First-principles data

| formula | space group | functional | bulk modulus B [GPa] |
|---|---|---|---|
| tantalum diarsenide | I4/mmm, No. 139 | PET-OMat-S (machine-learned potential) | 125 |
| Ca2YZn4Si4 | Immm, No. 71 | r2SCAN | 78 |